We ran r2SCAN on Y6Pd2S (P2_1/c) and found that its ρλ product along the least favorable axis is 40.9 ×10⁻¹⁶ Ω m² and its current spin polarization is -12 %.

When Nb2Mo4Ge3C3 (C2/c) is calculated with r2SCAN, the ρλ product along the least favorable axis is 22.9 ×10⁻¹⁶ Ω m².